At the a fit to the RPA's screening (on r2SCAN's bands) level, two-layer pseudowollastonite (monocalcium silicate) shows a screening wavenumber of 1.41 Å⁻¹.